Computed values

formula; symmetry; theory; result
Ti6PdMgS12; C2/m; r²SCAN; "plasma frequency 1.99 eV; rms Fermi velocity 2.37 ×10⁵ m/s; resistivity times mean free path 32.3 ×10⁻¹⁶ Ω m²; lowest plasma frequency 1.46 eV; highest plasma frequency 2.29 eV; resistivity times mean free path along best axis 26.0 ×10⁻¹⁶ Ω m²"
Cu4Pt5Co; P4/mmm; r²SCAN; "plasma frequency 6.31 eV; rms Fermi velocity 5.73 ×10⁵ m/s; resistivity times mean free path 8.06 ×10⁻¹⁶ Ω m²; lowest plasma frequency 4.93 eV; highest plasma frequency 6.90 eV; resistivity times mean free path along best axis 6.48 ×10⁻¹⁶ Ω m²"
Cs2NaYbI6; Fm-3m; r²SCAN+rVV10; "plasma frequency 0.61 eV; rms Fermi velocity 1.00 ×10⁵ m/s; resistivity times mean free path 148 ×10⁻¹⁶ Ω m²; spin polarisation of current -64 %"
La5Si2C2; Pbam; r²SCAN; "plasma frequency 1.00 eV; rms Fermi velocity 2.61 ×10⁵ m/s; resistivity times mean free path 136 ×10⁻¹⁶ Ω m²; lowest plasma frequency 0.87 eV; highest plasma frequency 1.07 eV; resistivity times mean free path along best axis 121 ×10⁻¹⁶ Ω m²"
Cu5Ge2S7; C2; r²SCAN; "plasma frequency 1.96 eV; rms Fermi velocity 2.58 ×10⁵ m/s; resistivity times mean free path 35.6 ×10⁻¹⁶ Ω m²; lowest plasma frequency 1.57 eV; highest plasma frequency 2.20 eV; resistivity times mean free path along best axis 28.4 ×10⁻¹⁶ Ω m²"
Ba2Zn3InAl4; P-4m2; r²SCAN; "plasma frequency 4.65 eV; rms Fermi velocity 6.98 ×10⁵ m/s; resistivity times mean free path 16.9 ×10⁻¹⁶ Ω m²; lowest plasma frequency 3.59 eV; highest plasma frequency 5.10 eV; resistivity times mean free path along best axis 14.0 ×10⁻¹⁶ Ω m²"
La6As2TeS3; C2/m; r²SCAN+rVV10; "plasma frequency 3.22 eV; rms Fermi velocity 5.13 ×10⁵ m/s; resistivity times mean free path 25.6 ×10⁻¹⁶ Ω m²; lowest plasma frequency 2.94 eV; highest plasma frequency 3.36 eV; resistivity times mean free path along best axis 23.9 ×10⁻¹⁶ Ω m²"
BaSr3Ni; I4mm; r²SCAN+rVV10; "plasma frequency 1.57 eV; rms Fermi velocity 2.45 ×10⁵ m/s; resistivity times mean free path 55.0 ×10⁻¹⁶ Ω m²; lowest plasma frequency 1.48 eV; highest plasma frequency 1.73 eV; resistivity times mean free path along best axis 44.9 ×10⁻¹⁶ Ω m²"
Ag2RhY3; P-3m1; r²SCAN; "plasma frequency 5.02 eV; rms Fermi velocity 5.61 ×10⁵ m/s; resistivity times mean free path 11.5 ×10⁻¹⁶ Ω m²; lowest plasma frequency 4.91 eV; highest plasma frequency 5.08 eV; resistivity times mean free path along best axis 11.2 ×10⁻¹⁶ Ω m²"
Ta2AgTe4; Pm; r²SCAN+rVV10; "plasma frequency 1.96 eV; rms Fermi velocity 3.13 ×10⁵ m/s; resistivity times mean free path 41.7 ×10⁻¹⁶ Ω m²; lowest plasma frequency 1.46 eV; highest plasma frequency 2.62 eV; resistivity times mean free path along best axis 25.4 ×10⁻¹⁶ Ω m²"
Al4Ag3Sr2Si; P-4m2; r²SCAN; "plasma frequency 4.78 eV; rms Fermi velocity 6.68 ×10⁵ m/s; resistivity times mean free path 15.2 ×10⁻¹⁶ Ω m²; lowest plasma frequency 3.36 eV; highest plasma frequency 5.35 eV; resistivity times mean free path along best axis 12.3 ×10⁻¹⁶ Ω m²"
ZrAs; R3m; r²SCAN; "plasma frequency 1.74 eV; rms Fermi velocity 3.18 ×10⁵ m/s; resistivity times mean free path 53.6 ×10⁻¹⁶ Ω m²; lowest plasma frequency 1.39 eV; highest plasma frequency 1.89 eV; resistivity times mean free path along best axis 45.2 ×10⁻¹⁶ Ω m²"
CoFeHf4P2; Pm; r²SCAN; "plasma frequency 2.71 eV; rms Fermi velocity 3.19 ×10⁵ m/s; resistivity times mean free path 22.8 ×10⁻¹⁶ Ω m²; lowest plasma frequency 1.98 eV; highest plasma frequency 3.38 eV; resistivity times mean free path along best axis 15.5 ×10⁻¹⁶ Ω m²"
Ca5GeSi2; I4/mcm; r²SCAN; "plasma frequency 0.81 eV; rms Fermi velocity 1.82 ×10⁵ m/s; resistivity times mean free path 170 ×10⁻¹⁶ Ω m²; lowest plasma frequency 0.75 eV; highest plasma frequency 0.84 eV; resistivity times mean free path along best axis 166 ×10⁻¹⁶ Ω m²"
In4MgLa5; P4/mmm; r²SCAN; "plasma frequency 2.57 eV; rms Fermi velocity 3.24 ×10⁵ m/s; resistivity times mean free path 29.8 ×10⁻¹⁶ Ω m²; lowest plasma frequency 1.97 eV; highest plasma frequency 2.82 eV; resistivity times mean free path along best axis 25.2 ×10⁻¹⁶ Ω m²"
Co9Si4B2; I-42m; r²SCAN; "plasma frequency 2.90 eV; rms Fermi velocity 3.41 ×10⁵ m/s; resistivity times mean free path 21.4 ×10⁻¹⁶ Ω m²; lowest plasma frequency 2.05 eV; highest plasma frequency 4.11 eV; resistivity times mean free path along best axis 11.8 ×10⁻¹⁶ Ω m²"